Simulation summary

According to HSE06 with spin–orbit coupling, holes in luzonite-type In3GaAs4 [P-43m, cubic] has a Seebeck coefficient at 900 K and a carrier concentration of 1e+18 cm⁻³ of 22 μV K⁻¹, a Seebeck coefficient at 900 K and a carrier concentration of 1e+19 cm⁻³ of 408 μV K⁻¹, a Seebeck coefficient at 900 K and a carrier concentration of 1e+20 cm⁻³ of 243 μV K⁻¹ and a Seebeck coefficient at 900 K and a carrier concentration of 1e+21 cm⁻³ of 107 μV K⁻¹.
According to r2SCAN+U, CdFe4V2O12 [Cmce] has a stabilisation energy of spiral magnetic order with respect to the lowest-energy collinear order of 15.5 meV per magnetic atom, a pitch length of the magnetic spiral of 11 angstrom, an angle away from parallel or antiparallel alignment for the spiral's nearest rotating spins of 69 degrees and a spin-spiral twist rate q of 337 ° per nm.
At the DFT-r2SCAN level, intermetallic Ba2Rh2Sn3 [C2/m, monoclinic] shows a maximum ρλ over the transport axes of 34.4 ×10⁻¹⁶ Ω m².
According to DFT-r2SCAN, intermetallic Ni5Cu6 [C2/m, monoclinic] has a number of 3d electrons per nickel atom in filled states of 8.9, a barycentre of the filled part of the Ni 3d band referenced to the Fermi energy of -1.70 eV, a number of 3d electrons per copper atom in filled states of 9.8 and a barycentre of the filled part of the Cu 3d band referenced to the Fermi energy of -2.97 eV.
At the DFT-PBEsol level, the Nb_Pt defect in Cu3Au-type MnPt3 (1-in-24 replacement) (remark: doubtful) shows a total spin moment ms of the cell of 32.59 Bohr magnetons.
At the DFT-r2SCAN level, intermetallic La2PdCu4Ga3 [P-4m2, tetragonal] (remark: metallic, and in good metals electrons carry most of the heat) shows a ratio of bulk modulus to shear modulus of 4.98, a longitudinal sound velocity of 3.98 km/s, a transverse speed of sound of 1.59 km/s, an average sound speed v_avg of 1.80 km/s, a TD of 203 K and a κL,min of 0.57 W/m·K.
According to DFT-r2SCAN, the erbium chromium sulfide Er2CrS4 [Pca21, orthorhombic] has a NN Cr–S separation of 2.43 angstrom and a NN Er–S separation of 2.64 angstrom.
According to SOGGA, CaIn2O4 [Fd-3m] (remark: doubtful: it includes the strain energy of another functional's geometry) has a formation energy of -2.04 eV/atom.
According to DFT-r2SCAN, intermetallic Zr6RhGa2 [P-62m, hexagonal] has an optical reflectivity R at 450 nm of 57 %, an optical reflectivity R at 550 nm of 53 %, an optical reflectivity R at 633 nm of 54 % and an optical reflectivity R at 650 nm of 54 %.
According to vdW-DF3-opt2, intermetallic Ag4Bi3 [Immm, orthorhombic] has a net magnetic moment μ of 0.00 μB/atom.
According to DFT-r2SCAN, MnRu5Ir6 [Cmmm] has an EFG tensor eigenvalue Vzz for Mn of -0.56 ×10²¹ V/m², a manganese electric field gradient (EFG) asymmetry parameter of 0.97, a magnitude of e²qQ/h at the Mn site of 4.49 MHz and a frequency of the uppermost Mn NQR line of 1.19 MHz.
At the DFT-r2SCAN level, the titanium tantalum carbide Ti7TaC8 [Fm-3m, cubic] shows an absorptive part of the interband relative permittivity at 0.5 eV of 12, an absorptive part of the interband relative permittivity at 0.75 eV of 9.3, an absorptive part of the interband relative permittivity at 1 eV of 9.2, an absorptive part of the interband relative permittivity at 1.25 eV of 12, an absorptive part of the interband relative permittivity at 1.5 eV of 17 and an absorptive part of the interband relative permittivity at 2 eV of 17.
According to DFT-r2SCAN, the palladium platinum aluminum germanide Pd3PtAl3Ge [R3, rhombohedral] has a ħω_p of 4.38 eV, a vF,rms of 7.05 ×10⁵ m/s, a product of electrical resistivity ρ and carrier mean free path λ of 19.2 ×10⁻¹⁶ Ω m², a minimum plasma frequency of 4.28 eV, an ωp,max of 4.58 eV and a resistivity–mean free path product along the best axis of 17.5 ×10⁻¹⁶ Ω m².
According to DFT-r2SCAN, Cu6GeWSe8 [P63mc, hexagonal] has a conduction-band density-of-states effective mass of 0.17 mₑ, a 300 K effective density of conduction-band states NC of 1.8e+18 cm⁻³, an energy of the next conduction band above the lowest one of 0.24 eV, an effective mass of a hole (m*h) of 1.3 mₑ, a mh* (DOS) of 2.6 mₑ and an effective density of states in the valence band at room temperature of 1e+20 cm⁻³.
At the r2SCAN+rVV10 level, LiTl2RhBr6 [P-3m1] shows an average phonon frequency of the Li atoms of 255 cm^-1, an average phonon frequency of the Tl atoms of 32 cm^-1, an average phonon frequency of the Rh atoms of 196 cm^-1 and an average phonon frequency of the Br atoms of 109 cm^-1.
At the r2SCAN with HSE06 band edges level, a NbO/SiGe(100) Schottky contact (remark: this method failed its lab check) shows an n-type Schottky barrier height of 0.70 eV and a p-type Schottky barrier height of 0.34 eV.
According to DFT-r2SCAN, intermetallic Ti2Sn [I4/mmm, tetragonal] has a net magnetic moment μ of 0.00 μB/atom.
According to DFT-r2SCAN, the yttrium bismuth oxide Y2Bi2O7 [Cm, monoclinic] (remark: without LO-TO splitting) has a highest phonon wavenumber at q = 0 (without LO–TO splitting) of 624 cm^-1.
At the DFT-r2SCAN level, Ti3GaAl2 [Cmmm] shows a Fermi-level DOS projected onto Ti 3d orbitals (per eV per Ti atom) of 1.20, a Fermi-level DOS projected onto Ga 4s orbitals (per eV per Ga atom) of 0.009, a Fermi-level DOS projected onto Ga 4p orbitals (per eV per Ga atom) of 0.17 and a Fermi-level DOS projected onto Al 3p orbitals (per eV per Al atom) of 0.17.
At the DFT-r2SCAN level, a (001)-oriented surface of barium orthogermanate (Ba2GeO4) [P21/c, monoclinic] (top layer Ba, then O) shows an out-of-plane displacement of outer barium atoms (positive away from the slab centre) of -0.17 angstrom.
At the DFT-r2SCAN level, intermetallic SrCa4La [P4/mmm, tetragonal] shows a visible light transmittance of a 10 nm film of 54 %, an energy width ΔE of the hyperbolic window of 0.00 eV and an average interband contribution to Im(ε) in the 800–2500 nm range of 33.
At the DFT-r2SCAN level, SrPt3Cu2 [P6/mmm] shows a ħω_p of 3.86 eV, a vF,rms of 4.82 ×10⁵ m/s, a product of electrical resistivity ρ and carrier mean free path λ of 18.3 ×10⁻¹⁶ Ω m², a minimum plasma frequency of 3.83 eV, an ωp,max of 3.91 eV and a resistivity–mean free path product along the best axis of 18.0 ×10⁻¹⁶ Ω m².
At the DFT (LDA) level, Ca3Sr3As4P2 [P-62m, hexagonal] (remark: doubtful) shows a near-Fermi-level density of states (DOS, window half-width ≈ 0.4 eV) of 0.105 states/eV per atom.
According to r2SCAN+rVV10, Sn2GeS6 [P-3m1, trigonal] has a conduction-band effective mass of 0.50 mₑ.
At the DFT-HSE06 level, the Co_Ta defect in amorphous O71.43Ta28.57 (average over sites) (remark: this method failed its lab check; a learned potential made the glass) shows a (2-/0) CTL above the VBM of 1.53 eV and a (2-/0) CTL below the CBM of 3.36 eV.
At the r2SCAN+rVV10 level, the sodium barium arsenide NaBaAs2 [Pnma, orthorhombic] shows a number of 5p electrons per barium atom in filled states of 6.0, a barycentre of the filled part of the Ba 5p band referenced to the Fermi energy of -13.99 eV, a number of 4s electrons per arsenic atom in filled states of 1.8, a barycentre of the filled part of the As 4s band referenced to the Fermi energy of -10.63 eV, a number of 4p electrons per arsenic atom in filled states of 4.1 and a barycentre of the filled part of the As 4p band referenced to the Fermi energy of -2.72 eV.
According to DFT-PBEsol, the barium chromium fluoride BaCrF6 [R-3m, rhombohedral] (spin-restricted) has a near-Fermi-level density of states (DOS, window half-width ≈ 0.4 eV) of 1.034 states/eV per atom and an energy referenced to the state obtained from a ferromagnetic (FM) initial guess of 925.2 meV per Cr atom.
At the DFT-r2SCAN level, Ca2Pd2P [Immm] shows an ε′(633 nm) of 7.2 and an imaginary permittivity ε″ at 633 nm of 22.
According to DFT-r2SCAN, orthorhombic Sm2TiO5 (T = 300 K) has a phonon frequency below which 50% of the heat is carried of 49 cm^-1 and a phonon frequency below which 90% of the heat is carried of 143 cm^-1.
At the r2SCAN+rVV10 level, 1T-cobalt diselenide shows a maximum ρλ over the transport axes of 25.1 ×10⁻¹⁶ Ω m².
According to DFT-r2SCAN, CaLaAlSiO6 [F-43m, cubic] has a formation energy of -3.37 eV/atom.
At the DFT-r2SCAN level, Cs2LiNd(BO3)2 [Pbcm, orthorhombic] shows a bulk modulus B of 58 GPa.